At the DFT (LDA) level, tetragonal Ti<sub>2</sub>CO<sub>2</sub> (I-4m2) shows a volume of the unit cell (Z = 2) of 118.0 Å³.